{"compound": "tetragonal La12Zn3Al", "space_group": "P4/mmm", "method": "HSE12+SOC", "unit-cell volume [Å³]": 503.7, "number of atoms in the cell": 16}
{"compound": "monoclinic MnZnSb", "space_group": "P21/m", "method": "r²SCAN+rVV10", "volume of the unit cell [Å³]": 111.0, "number of atoms in the cell": 6}
{"compound": "tetragonal Ag4Cu", "space_group": "I4/m", "method": "r2SCAN meta-GGA", "unit cell volume [Å³]": 161.9, "number of formula units Z": 2}
{"compound": "trigonal MgZrPd2Zn2", "space_group": "P-3m1", "method": "r2SCAN meta-GGA", "unit cell volume [Å³]": 99.42, "number of formula units Z": 1}